DFT results

Crystal, Symmetry, System, Functional, Remark, Result
Tl2HgSnTe4, #121, electrons in the conduction band, HSE06 with spin–orbit coupling, -, highest power factor normalised by the relaxation time at room temperature 8.6 ×10¹⁰ W/(m K² s); highest power factor normalised by the relaxation time at 600 K 26 ×10¹⁰ W/(m K² s); highest power factor normalised by the relaxation time at 900 K 46 ×10¹⁰ W/(m K² s)
chalcopyrite InGaSb2, -, electrons in the conduction band, r2SCAN with spin–orbit coupling, "The undoped crystal's own electrons and holes change the coefficient by 10 μV/K or more up to 10¹⁸ per cm³ at 600 K and up to 10¹⁹ at 900 K, and the second set's often at heavier doping and lower temperature too. Those values hang on the gap, and on giving electrons and holes the same relaxation time. r2SCAN usually makes a gap too narrow. HSE06 gives these bands a gap of 0.39 eV", highest power factor normalised by the relaxation time at room temperature 8.6 ×10¹⁰ W/(m K² s); highest power factor normalised by the relaxation time at 600 K 29 ×10¹⁰ W/(m K² s); highest power factor normalised by the relaxation time at 900 K 54 ×10¹⁰ W/(m K² s)
LaMgSn2, I-42m, holes, HSE06 with spin–orbit coupling, -, highest power factor normalised by the relaxation time at room temperature 1.6 ×10¹⁰ W/(m K² s); highest power factor normalised by the relaxation time at 600 K 4.6 ×10¹⁰ W/(m K² s); highest power factor normalised by the relaxation time at 900 K 6.6 ×10¹⁰ W/(m K² s)
Bi3ScS6, P21/m, electrons, r2SCAN with spin–orbit coupling, "The undoped crystal's own electrons and holes change the coefficient by 10 μV/K or more up to 10¹⁹ per cm³ at 900 K, and the second set's often at heavier doping and lower temperature too. Those values hang on the gap, and on giving electrons and holes the same relaxation time. r2SCAN usually makes a gap too narrow. HSE06 gives these bands a gap of 1.07 eV", highest power factor normalised by the relaxation time at room temperature 4.8 ×10¹⁰ W/(m K² s); highest power factor normalised by the relaxation time at 600 K 9.5 ×10¹⁰ W/(m K² s); highest power factor normalised by the relaxation time at 900 K 12 ×10¹⁰ W/(m K² s)
LiUO2(AsO4)·4H2O, #85, p-type transport, HSE06 with spin–orbit coupling, "The holes are so heavy that they may hop rather than move in bands, which the calculation assumes", highest power factor normalised by the relaxation time at room temperature 3.7 ×10¹⁰ W/(m K² s); highest power factor normalised by the relaxation time at 600 K 3.2 ×10¹⁰ W/(m K² s); highest power factor normalised by the relaxation time at 900 K 3.3 ×10¹⁰ W/(m K² s)
CaCN2, #166, p-type transport, r2SCAN with spin–orbit coupling, -, highest power factor normalised by the relaxation time at room temperature 11 ×10¹⁰ W/(m K² s); highest power factor normalised by the relaxation time at 600 K 30 ×10¹⁰ W/(m K² s); highest power factor normalised by the relaxation time at 900 K 52 ×10¹⁰ W/(m K² s)
Na2AuSb, #63, electrons in the conduction band, r2SCAN with spin–orbit coupling, "The undoped crystal's own electrons and holes change the coefficient by 10 μV/K or more up to 10¹⁸ per cm³ at 600 K and up to 10¹⁹ at 900 K, and the second set's often at heavier doping and lower temperature too. Those values hang on the gap, and on giving electrons and holes the same relaxation time. r2SCAN usually makes a gap too narrow. HSE06 gives these bands a gap of 0.53 eV", maximum S²σ/τ at room temperature for abs(S) ≥ 100 μV/K 5.9 ×10¹⁰ W/(m K² s); maximum S²σ/τ at 600 K for abs(S) ≥ 100 μV/K 21 ×10¹⁰ W/(m K² s); maximum S²σ/τ at 900 K for abs(S) ≥ 100 μV/K 44 ×10¹⁰ W/(m K² s)
Cd2OS, #8, electrons in the conduction band, r2SCAN with spin–orbit coupling, "The undoped crystal's own electrons and holes change the coefficient by 10 μV/K or more up to 10¹⁸ per cm³ at 900 K, and the second set's often at heavier doping and lower temperature too. Those values hang on the gap, and on giving electrons and holes the same relaxation time. r2SCAN usually makes a gap too narrow. HSE06 gives these bands a gap of 1.19 eV", highest power factor normalised by the relaxation time at room temperature 1.3 ×10¹⁰ W/(m K² s); highest power factor normalised by the relaxation time at 600 K 3.6 ×10¹⁰ W/(m K² s); highest power factor normalised by the relaxation time at 900 K 6.6 ×10¹⁰ W/(m K² s)
baddeleyite-type TiO2, P21/c, holes, HSE06 with spin–orbit coupling, -, highest power factor normalised by the relaxation time at room temperature 20 ×10¹⁰ W/(m K² s); highest power factor normalised by the relaxation time at 600 K 45 ×10¹⁰ W/(m K² s); highest power factor normalised by the relaxation time at 900 K 63 ×10¹⁰ W/(m K² s)
CdSO4, #63, electrons in the conduction band, r2SCAN with spin–orbit coupling, -, highest power factor normalised by the relaxation time at room temperature 2.8 ×10¹⁰ W/(m K² s); highest power factor normalised by the relaxation time at 600 K 7.7 ×10¹⁰ W/(m K² s); highest power factor normalised by the relaxation time at 900 K 14 ×10¹⁰ W/(m K² s)
antiperovskite Ca3SnO, Pm-3m, electrons, r2SCAN with spin–orbit coupling, "The undoped crystal's own electrons and holes change the coefficient by 10 μV/K or more up to 10¹⁸ per cm³ at 300 K, up to 10¹⁹ at 600 K and up to 10²⁰ at 900 K, and the second set's often at heavier doping and lower temperature too. Those values hang on the gap, and on giving electrons and holes the same relaxation time. r2SCAN usually makes a gap too narrow. HSE06 gives these bands a gap of 0.23 eV", highest power factor normalised by the relaxation time at room temperature 3.7 ×10¹⁰ W/(m K² s); highest power factor normalised by the relaxation time at 600 K 11 ×10¹⁰ W/(m K² s); highest power factor normalised by the relaxation time at 900 K 20 ×10¹⁰ W/(m K² s)
MgHgZn2Se4, #121, p-type transport, r2SCAN with spin–orbit coupling, -, highest power factor normalised by the relaxation time at room temperature 7.9 ×10¹⁰ W/(m K² s); highest power factor normalised by the relaxation time at 600 K 29 ×10¹⁰ W/(m K² s); highest power factor normalised by the relaxation time at 900 K 53 ×10¹⁰ W/(m K² s)
high-pressure δ-V2O5, -, p-type transport, r2SCAN with spin–orbit coupling, -, highest power factor normalised by the relaxation time at room temperature 9.3 ×10¹⁰ W/(m K² s); highest power factor normalised by the relaxation time at 600 K 25 ×10¹⁰ W/(m K² s); highest power factor normalised by the relaxation time at 900 K 40 ×10¹⁰ W/(m K² s)
rock-salt InN, Fm-3m, electrons, r2SCAN with spin–orbit coupling, "The undoped crystal's own electrons and holes change the coefficient by 10 μV/K or more up to 10¹⁸ per cm³ at 600 K and up to 10¹⁹ at 900 K, and the second set's often at heavier doping and lower temperature too. Those values hang on the gap, and on giving electrons and holes the same relaxation time. r2SCAN usually makes a gap too narrow. HSE06 gives these bands a gap of 0.96 eV", highest power factor normalised by the relaxation time at room temperature 1.2 ×10¹⁰ W/(m K² s); highest power factor normalised by the relaxation time at 600 K 3.2 ×10¹⁰ W/(m K² s); highest power factor normalised by the relaxation time at 900 K 6.9 ×10¹⁰ W/(m K² s)
La2GeWO8, #82, p-type transport, r2SCAN with spin–orbit coupling, "The holes are so heavy that they may hop rather than move in bands, which the calculation assumes", highest power factor normalised by the relaxation time at room temperature 17 ×10¹⁰ W/(m K² s); highest power factor normalised by the relaxation time at 600 K 18 ×10¹⁰ W/(m K² s); highest power factor normalised by the relaxation time at 900 K 17 ×10¹⁰ W/(m K² s)
Na2AuBi, #63, electrons in the conduction band, r2SCAN with spin–orbit coupling, "The undoped crystal's own electrons and holes change the coefficient by 10 μV/K or more up to 10¹⁸ per cm³ at 300 K, up to 10¹⁹ at 600 K and up to 10²⁰ at 900 K, and the second set's often at heavier doping and lower temperature too. Those values hang on the gap, and on giving electrons and holes the same relaxation time. r2SCAN usually makes a gap too narrow. HSE06 gives these bands a gap of 0.39 eV", highest power factor normalised by the relaxation time at room temperature 8.5 ×10¹⁰ W/(m K² s); highest power factor normalised by the relaxation time at 600 K 29 ×10¹⁰ W/(m K² s); highest power factor normalised by the relaxation time at 900 K 56 ×10¹⁰ W/(m K² s)
SrHfF6, #14, electrons in the conduction band, r2SCAN with spin–orbit coupling, -, highest power factor normalised by the relaxation time at room temperature 1.4 ×10¹⁰ W/(m K² s); highest power factor normalised by the relaxation time at 600 K 2.9 ×10¹⁰ W/(m K² s)
Mg4TeSe2S, #115, electrons in the conduction band, r2SCAN with spin–orbit coupling, -, maximum S²σ/τ at room temperature for abs(S) ≥ 100 μV/K 2.0 ×10¹⁰ W/(m K² s); maximum S²σ/τ at 600 K for abs(S) ≥ 100 μV/K 5.6 ×10¹⁰ W/(m K² s)
BiOSe, #139, electrons in the conduction band, r2SCAN with spin–orbit coupling, "The undoped crystal's own electrons and holes change the coefficient by 10 μV/K or more up to 10¹⁸ per cm³ at 600 K and up to 10¹⁹ at 900 K, and the second set's often at heavier doping and lower temperature too. Those values hang on the gap, and on giving electrons and holes the same relaxation time. r2SCAN usually makes a gap too narrow. HSE06 gives these bands a gap of 0.86 eV", highest power factor normalised by the relaxation time at room temperature 13 ×10¹⁰ W/(m K² s); highest power factor normalised by the relaxation time at 600 K 34 ×10¹⁰ W/(m K² s); highest power factor normalised by the relaxation time at 900 K 57 ×10¹⁰ W/(m K² s)
Nb2C, P-3m1, electrons, HSE06 with spin–orbit coupling, -, highest power factor normalised by the relaxation time at room temperature 15 ×10¹⁰ W/(m K² s); highest power factor normalised by the relaxation time at 600 K 47 ×10¹⁰ W/(m K² s); highest power factor normalised by the relaxation time at 900 K 84 ×10¹⁰ W/(m K² s)
SrTeO3, P21/c, electrons, r2SCAN with spin–orbit coupling, -, highest power factor normalised by the relaxation time at room temperature 6.9 ×10¹⁰ W/(m K² s); highest power factor normalised by the relaxation time at 600 K 14 ×10¹⁰ W/(m K² s); highest power factor normalised by the relaxation time at 900 K 20 ×10¹⁰ W/(m K² s)
Li3AuS2, Ibam, holes, HSE06 with spin–orbit coupling, -, maximum S²σ/τ at room temperature for abs(S) ≥ 100 μV/K 6.8 ×10¹⁰ W/(m K² s)
Sr2WO5, #15, electrons in the conduction band, r2SCAN with spin–orbit coupling, -, maximum S²σ/τ at room temperature for abs(S) ≥ 100 μV/K 5.2 ×10¹⁰ W/(m K² s)
MgTe2O5, #60, electrons in the conduction band, r2SCAN with spin–orbit coupling, -, highest power factor normalised by the relaxation time at room temperature 8.1 ×10¹⁰ W/(m K² s); highest power factor normalised by the relaxation time at 600 K 17 ×10¹⁰ W/(m K² s)